Calculated properties

We ran rev-vdW-DF2 on CaMg<sub>4</sub>Sb<sub>2</sub>Te<sub>2</sub> in R-3m, #166 and found that its total magnetic moment is 0.00 μB/formula unit.
When K<sub>2</sub>MnO<sub>8</sub>SrV<sub>2</sub> in P-3m1, #164 is calculated with r²SCAN (remark: another spin order may be lower), the total magnetic moment is 5.00 μB/formula unit.
When Co<sub>3</sub>O<sub>4</sub>Sr in Pm-3m, #221 is calculated with PBEsol (remark: another spin order may be lower), the total magnetic moment is 9.00 μB/formula unit.
We ran r²SCAN+rVV10 on HfRu<sub>2</sub>Si in Fm-3m, #225 and found that its total magnetic moment is 0.00 μB/formula unit.
We ran BEEF-vdW on Co<sub>2</sub>Ni<sub>4</sub>Pt in Imm2, #44 (remark: another spin order may be lower) and found that its total magnetic moment is 6.35 μB/formula unit.
We ran PBE0 on Al<sub>2</sub>HfO<sub>5</sub> in Cmcm, #63 and found that its total magnetic moment is 0.00 μB/formula unit.
We ran LDA+U on AgIrNi<sub>2</sub>O<sub>6</sub> in R3, #146 and found that its total magnetic moment is 3.01 μB/formula unit.
When BMg<sub>2</sub>Pt<sub>6</sub> in Fm-3m, #225 is calculated with r²SCAN, the total magnetic moment is 0.00 μB/formula unit.
When Ce4Ni3N7 in Immm is calculated with r²SCAN+rVV10, the total magnetic moment is 0.00 μB/formula unit.
When Cu<sub>7</sub>O<sub>6</sub>Pd in C2/m, #12 is calculated with r²SCAN+U, the total magnetic moment is 0.00 μB/formula unit.
When Ba<sub>4</sub>GaZn<sub>3</sub> in Pmm2, #25 is calculated with r²SCAN+rVV10, the total magnetic moment is 0.00 μB/formula unit.
We ran r²SCAN+rVV10 on BaI<sub>4</sub>Mg in I-4, #82 and found that its total magnetic moment is 0.00 μB/formula unit.
When EuF<sub>2</sub> in P6<sub>3</sub>/mmc, #194 is calculated with r²SCAN, the total magnetic moment is 7.00 μB/formula unit.
When CoCr<sub>2</sub>CuTe<sub>6</sub> in P-4m2, #115 is calculated with r²SCAN+rVV10 (remark: the magnetic order is undecided), the total magnetic moment is 5.45 μB/formula unit.
When Ca<sub>2</sub>HfO<sub>6</sub>Ti in P2<sub>1</sub>/c, #14 is calculated with r²SCAN, the total magnetic moment is 0.00 μB/formula unit.
We ran r²SCAN+U on Cl<sub>2</sub>F<sub>2</sub>FeRb<sub>2</sub> in C2/m, #12 and found that its total magnetic moment is 4.00 μB/formula unit.